DFT results

Sm2Ti2O7 (space group Fd-3m); r²SCAN; unit cell volume (Z = 8): 1071 Å³
Pd3Ag2Sb (space group Cmmm); GGA-PBEsol (remark: doubtful: it relaxed to a cell whose proportions differ from the given one's by over 8%); unit cell volume (Z = 2): 194.8 Å³
Cu4AlInS6 (space group Cm); GGA-PBEsol; unit cell volume: 444.4 Å³; number of formula units Z: 2; volume per atom: 18.52 Å³
Cd4TeS3 (space group I-42m); r²SCAN+rVV10; unit cell volume: 434.7 Å³; number of formula units Z: 2
HfSn2S6 (space group R-3); PET-OMAD-S+D3(BJ) (machine-learned potential); unit cell volume (hexagonal axes): 568.4 Å³; number of atoms in the cell: 27
ZrTaCo3Ni (space group R3m); r²SCAN (remark: doubtful); unit cell volume (hexagonal axes): 241.0 Å³; number of atoms in the cell: 18
Ti5Ir4Al (space group P4/mmm); r²SCAN; unit cell volume: 151.1 Å³; number of atoms in the cell: 10; volume per atom: 15.11 Å³
hafnon (HfSiO4); r²SCAN; unit cell volume (24 atoms): 256.3 Å³
LiMnI4 (space group P21/c); r²SCAN+rVV10; unit cell volume (24 atoms): 776.2 Å³
Ti6MoCu (space group Cmmm); EAM (force field); unit cell volume: 267.8 Å³; number of formula units Z: 2
Sc3In2Ga (space group P4/mmm); GGA-PBEsol; unit cell volume: 122.3 Å³; number of formula units Z: 1; volume per atom: 20.38 Å³
Pb4Se2STe (space group Cmmm); r²SCAN-L; unit cell volume: 483.3 Å³; number of atoms in the cell: 16
CsHO (space group Cmc21); LDA; unit cell volume (12 atoms): 195.2 Å³
Ra2BiCoO6 (space group Cm); r²SCAN+U; unit cell volume (40 atoms): 626.0 Å³
Y2TaNbSe8 (space group C2); MACE-MPA-0 (machine-learned potential); unit cell volume: 606.6 Å³; number of atoms in the cell: 24
W7Mo4Cr (space group P1); r²SCAN; unit cell volume: 186.7 Å³; number of atoms in the cell: 12; volume per atom: 15.56 Å³
FeVO3 (space group R3c); SevenNet-l3i5 (machine-learned potential); unit cell volume (hexagonal axes): 314.1 Å³; number of atoms in the cell: 30
GaInO3 (space group Cm); GGA-PBE; unit cell volume: 253.5 Å³; number of atoms in the cell: 20; volume per atom: 12.68 Å³
Li5Zr2 (space group R-3m); LDA; unit cell volume (hexagonal axes): 385.2 Å³; number of atoms in the cell: 21; volume per atom: 18.34 Å³
Mg3Zr2 (space group R-3m); GGA-PBEsol; unit cell volume (hexagonal axes): 339.9 Å³; number of formula units Z: 3
β-GaS; PBE+D3; unit cell volume (8 atoms): 175.5 Å³
In2PN (space group P-4m2); SevenNet-l3i5 (machine-learned potential); unit cell volume: 81.46 Å³; number of formula units Z: 1
C11b Ti2Pd; GGA-PBEsol; unit cell volume (Z = 2): 93.29 Å³
TaW2Al (space group P4/nmm); r²SCAN; unit cell volume (8 atoms): 130.2 Å³
BaMgPb (space group P4/nmm); r²SCAN+rVV10; unit cell volume: 201.2 Å³; number of formula units Z: 2; volume per atom: 33.53 Å³
HfAu3 (space group I4/mmm); r²SCAN; unit cell volume (8 atoms): 144.3 Å³; volume per atom: 18.04 Å³
CsCuSe (space group Cmcm); r²SCAN; unit cell volume: 441.0 Å³; number of formula units Z: 4; volume per atom: 36.75 Å³
γ-Si3N4 (space group Fd-3m); PET-OMat-S (machine-learned potential); unit cell volume: 472.2 Å³; number of formula units Z: 8
VTaGe4 (space group C2/m); optB88-vdW; unit cell volume (12 atoms): 195.6 Å³
V4C2N (space group P6_3/mmc); r²SCAN; unit cell volume (Z = 2): 135.8 Å³
Ba2AsTaO6 (space group P4/mmm); r²SCAN; unit cell volume (Z = 1): 141.2 Å³
YInSi2O7 (space group C2); MACE-MPA-0 (machine-learned potential); unit cell volume (Z = 2): 284.0 Å³